Simulation summary

Compound  Space group  Case  Theory  Remark  Result
RhRu2Zr3  P4/mmm  -  r²SCAN  -  distance between the nearest zirconium and ruthenium atoms 2.81 Å; distance between the nearest zirconium and rhodium atoms 2.83 Å
ordered Mg0.4Cd0.6S0.2Se0.8  R3m  +0.75% biaxial strain in the (0001) plane  r²SCAN0  -  calculated energy band gap 2.98 eV
orthorhombic BiO4Ta  -  -  r²SCAN  -  average linear thermal expansion coefficient at 100 K 1.5 10⁻⁶/K; average linear thermal expansion coefficient at 200 K 2.6 10⁻⁶/K; average linear thermal expansion coefficient at 300 K 3.4 10⁻⁶/K; average linear thermal expansion coefficient at 400 K 3.8 10⁻⁶/K; average linear thermal expansion coefficient at 500 K 4.1 10⁻⁶/K; average linear thermal expansion coefficient at 700 K 4.3 10⁻⁶/K
chalcopyrite AlCuS2  -  gadolinium incorporated on the copper sublattice, in the growth that favours it most  r²SCAN with HSE06 band edges  -  formation energy E_f of the defect with charge -4 for a Fermi level at the top of the valence band 16.93 eV
chalcopyrite CuBSe2  I-42d  -1.5% uniaxial strain along [110]  PET-MAD-S 1.6 (machine-learned potential)  -  strain energy 1.714 meV atom⁻¹; stress along the uniaxial loading direction (positive for tension) -2.148 GPa
Ga2Pd5  Pnma  -  r²SCAN  -  shear modulus G 58 GPa; E 155 GPa
ordered RbW1.5Mo1.5Te1.5Se1.5  P-6  -  r²SCAN  -  bulk modulus B 30 GPa
Ba3SrZn2W2O12  R3m  Ho on Sr's site  r²SCAN with HSE06 band edges  further charges may be stable  ZPL energy for hole capture by the 0 charge state 3.69 eV; structural relaxation energy after a defect of charge 0 captures a hole 0.85 eV; average vibrational quantum for hole capture by a center of charge 0 76 meV; lower limit on the Huang–Rhys factor for hole capture by a center of charge 0 11.2; classical barrier height E_b for nonradiative h⁺ capture at q = 0 2.35 eV; emission peak energy for radiative hole capture in charge state 0 2.83 eV
ordered Zr0.25Ti0.75Se2  R-3m  -  r²SCAN+rVV10  -  reflection dip wavelength λ_dip 490 nm; dip reflectance 23 %
Ag2Br4Zn  I-4  on the lattice of Ag2ZnCl4  r²SCAN+SOC  -  calculated energy band gap 2.34 eV
BaO6WZr  P-31c  hole carriers  r²SCAN + SOC  -  maximum PF/τ at 300 K 8.6 ×10¹⁰ W/(m K² s); maximum PF/τ at 600 K 16 ×10¹⁰ W/(m K² s); maximum PF/τ at 900 K 19 ×10¹⁰ W/(m K² s)
Cl2Cs2F4Ti  C2/m  at 3 GPa  HSE06  -  calculated minimum direct energy gap 4.842 eV